Calculated properties

Task: estimate the PBEsol result for Ba6MoO12W (R-3, No. 148) (+1% (10-10) biaxial strain) (remark: doubtful).
Answer: electron band mass 1.59 m_e

Q: What does r2SCAN give for Ca3PdSr (Pm-3m, No. 221)?
A: The magnetic moment per atom is 0.07 μB per atom.

Q: What does r2SCAN+rVV10 give for Br5Cs2FGe (I4mm, No. 107)?
A: The electron band mass is 0.48 m_e.

Task: estimate the MS-PBEl result for Ga2AlNSb2 (P3m1).
Answer: volume 23.6 A^3/atom